- Ga7P2Bi4Sb [R3m]: DFT-HSE06 (remark: doubtful) calculated band gap 0.3 eV
- CaYPd4Sn2 [P-6m2]: DFT-r2SCAN states at the Fermi level per eV per atom of its element (Ca 3d) 0.30, states at the Fermi level per eV per atom of its element (Y 4d) 0.58, states at the Fermi level per eV per atom of its element (Pd 4d) 0.21, states at the Fermi level per eV per atom of its element (Sn 5s) 0.035, states at the Fermi level per eV per atom of its element (Sn 5p) 0.72
- LaBiCu2O2S2 [P4mm], nitrogen on the oxygen site (N_{O}), growth conditions most conducive to defect formation: r2SCAN with HSE06 band edges formation energy with Fermi level at valence band top (charge 0) 3.35 eV, formation energy with Fermi level at valence band top (charge -1) 3.38 eV
- CaP15 [P-1]: r2SCAN+rVV10 elastic constant (C44) 18.5 GPa, elastic constant (C55) 17.4 GPa, elastic constant (C66) 35.2 GPa, elastic constant (C14) -1.7 GPa, elastic constant (C15) -4.1 GPa, elastic constant (C16) 11.2 GPa
- La2Ni3PtAs4 [P-4m2]: DFT-r2SCAN density 8.90 g/cm³
- PbUO4 [Pbcm]: DFT-r2SCAN nearest neighbours (U–O) 1.90 Å, nearest neighbours (Pb–O) 2.40 Å
- NaLiPbCl4 [Imma]: r2SCAN+rVV10 energy of formation -1.8 eV/atom
- Ni3TiTe4 [P-43m]: DFT-HSE06 calculated band gap 0.0 eV